{"formula": "δ-Ni2Al3", "case": "(01-11) surface, top layer Al, then Ni", "xc": "DFT (r2SCAN)", "workfunction [eV]": 4.42}